First-principles data

CuAlO2 (space group Pna21) by MACE-MPA-0 (machine-learned potential) → cell volume V (16 atoms) 182.2 Å³, volume per atom 11.39 Å³
monoclinic LiNaBi2Se4 (space group P2/m, No. 10) by PBEsol → cell volume V 199.9 Å³, number of formula units Z 1, volume per atom 24.99 Å³
rhombohedral In6AlP7 (space group R3m, No. 160) by PET-OMAD-S (machine-learned potential) → cell volume V (hexagonal axes, 42 atoms) 1035 Å³
trigonal In4TeSeS2 (space group P3m1, No. 156) by r²SCAN+D3(BJ)-ATM → cell volume V 236.7 Å³, number of atoms in the cell 8
tetragonal CaLaNiH5 (space group I4mm, No. 107) by r2SCAN → cell volume V (16 atoms) 176.5 Å³, volume per atom 11.03 Å³
wurtzite HgS by r2SCAN → cell volume V (4 atoms) 104.8 Å³, volume per atom 26.19 Å³
monoclinic CsAgSnBr4 (space group P21/m, No. 11) by r²SCAN+rVV10 → cell volume V (14 atoms) 473.1 Å³
tetragonal GeNi6Ga (space group P4/mmm, No. 123) by r2SCAN → cell volume V (Z = 1) 88.44 Å³
monoclinic SbAsP6 (space group Pm, No. 6) by rev-vdW-DF2 → cell volume V 167.7 Å³, number of formula units Z 1
β-NaFeO2-type LiGaS2 by B3LYP → cell volume V 333.6 Å³, number of formula units Z 4
orthorhombic Mg4RhAu (space group Cmmm, No. 65) by PBEsol → cell volume V 211.3 Å³, number of formula units Z 2
A15 V3Sb by PBE → cell volume V (8 atoms) 120.1 Å³
ScFeO3 (space group Amm2) by mBEEF (remark: not the ground state) → cell volume V (Z = 2) 131.0 Å³, volume per atom 13.10 Å³
ThVB4 (space group Pbam) by r2SCAN → cell volume V (24 atoms) 264.7 Å³, volume per atom 11.03 Å³
tetragonal Rh2Pt4Si3 (space group I4/mmm, No. 139) by r2SCAN → cell volume V 269.8 Å³, number of atoms in the cell 18, volume per atom 14.99 Å³
hexagonal Sn3As4 (space group P63/m, No. 176) by PBEsol → cell volume V 443.0 Å³, number of formula units Z 2